First-principles data

| compound | symmetry | system | method | remark | result |
|---|---|---|---|---|---|
| calcium thiogallate (CaGa2S4) | Fddd | v_S, 32h position, fractional coordinates 0.0, 0.25, 0.67 | HSE | further charges may be stable | ε(2+/0) − Ev 1.77 eV; Ec − ε(2+/0) 2.18 eV; ε(0/-) − Ev 3.15 eV; Ec − ε(0/-) 0.80 eV; ε(-/2-) − Ev 3.26 eV; Ec − ε(-/2-) 0.69 eV |
| Bi12GeO20 | I23 | V on Ge's site | HSE | further charges may be stable | ε(+/0) − Ev 3.02 eV; Ec − ε(+/0) 0.60 eV |
| Cs3Y(PO4)2 | P21 | Cl on O's site, site 2a at 0.43 0.32 0.99 | HSE | - | ε(+/-) − Ev 3.91 eV; Ec − ε(+/-) 2.35 eV |
| Ba3O9W2 | R-3c | O_i | r2SCAN with HSE06 band edges | further charges may be stable | ε(2+/+) − Ev 0.52 eV; Ec − ε(2+/+) 4.49 eV; ε(+/0) − Ev 1.31 eV; Ec − ε(+/0) 3.70 eV |